β-ZrNBr, Zr-site vanadium by r²SCAN+rVV10 with HSE06 band edges -> emission width at 300 K (hole capture at charge 0) 0.49 eV
monoclinic CoAl(BO3)2 [P21/c], temperature: 300, grain: 20 by r²SCAN -> lattice thermal conductivity in its best direction at 300 K by the Boltzmann equation in r2SCAN 45.23 W/(m K), mean lattice thermal conductivity with one isotope of each element at 300 K by the Boltzmann equation in r2SCAN 42.43 W/(m K), share of the heat-carrying phonons' scattering that is by four-phonon collisions at 300 K by the Boltzmann equation in r2SCAN 2.0 %, free path beyond which half of the heat is carried at 300 K by the Boltzmann equation in r2SCAN 70.6 nm, lattice thermal conductivity along a at 300 K by the Boltzmann equation in r2SCAN 36.96 W/(m K), lattice thermal conductivity along b at 300 K by the Boltzmann equation in r2SCAN 45.23 W/(m K)
Ti3VMoC5 [R3m] by r²SCAN -> bulk modulus 293 GPa
PbMgGeCl6 [P-31c] by r²SCAN+rVV10 -> field gradient Vzz (Pb) 0.00 ×10²¹ V/m², field gradient Vzz (Mg) -0.007 ×10²¹ V/m², field gradient's asymmetry (Mg) 0.00, quadrupole coupling size (Mg) 0.035 MHz, highest NQR line (Mg) 0.011 MHz, field gradient Vzz (Ge) 0.79 ×10²¹ V/m²
monoclinic cesium silver lanthanum bromide (CsAgLaBr5) [C2/c] by r²SCAN+rVV10 shifted to the HSE06 gap -> refractive index at long wavelengths 1.81, electronic permittivity 3.27, refractive index at 589 nm 1.85, birefringence at long wavelengths 0.034, birefringence at 589 nm 0.040, Abbe number 25
rhombohedral lithium strontium manganese nitride (Li3SrMnN3) [R-3] by r²SCAN -> mean phonon frequency (Li) 419 cm-1, mean phonon frequency (Sr) 134 cm-1, mean phonon frequency (Mn) 318 cm-1, mean phonon frequency (N) 453 cm-1
trigonal Al2Si5As2 [P3m1] by derived from Boltzmann transport at a constant relaxation time (r²SCAN's bands fitted to HSE06's, with spin-orbit coupling), and from Boltzmann transport with scattering in proportion to the density of states (r²SCAN's bands fitted to HSE06's, with spin-orbit coupling) -> Seebeck coefficient without doping at 300 K on which both models agree -203 μV/K
triclinic Fe(SO4)2 [P1] by r²SCAN+U shifted to the HSE06 gap -> refractive index at 589 nm (at 13° from a) 1.60, refractive index at 589 nm (at 42° from b) 1.73, refractive index at 589 nm (at 42° from c) 1.96
InGa2BSb3P [Cm], -1% biaxial strain in the (010) plane by r²SCAN+D3(BJ)-ATM -> energy relative to the unstrained cell 2.027 meV/atom, mean in-plane stress, positive in tension -1.306 GPa
YRh6Zn5 [Immm] by r²SCAN -> plasma frequency 4.56 eV, rms Fermi velocity 5.13 ×10⁵ m/s, resistivity times mean free path 12.8 ×10⁻¹⁶ Ω m², lowest plasma frequency 4.07 eV, highest plasma frequency 4.80 eV, resistivity times mean free path along best axis 11.3 ×10⁻¹⁶ Ω m²
monoclinic sodium gallium selenide (NaGa3Se5) [P21/c] by r²SCAN+rVV10 -> volume 27.7 Å³/atom
CaAu5Al [I-4m2] by r²SCAN -> resistivity times mean free path along worst axis 18.4 ×10⁻¹⁶ Ω m²
orthorhombic VMn2Cd intermetallic [Cmmm] by r²SCAN+rVV10 (remark: doubtful) -> net magnetic moment 1.23 μB/atom
Mg2PtCu [Pmmm] by r²SCAN -> width of hyperbolic range 0.00 eV, mean interband ε2 from 800 to 2500 nm 38
tetragonal Sc2IrIn8 intermetallic [P4/mmm] by the RPA on formation and cohesion (on r²SCAN's orbitals) -> cohesive energy by the RPA 3.50 eV per atom
D019 Ni3In, Sn_Ni, 1 in 18 by r²SCAN (remark: doubtful) -> net spin moment of the cell 0.000 μB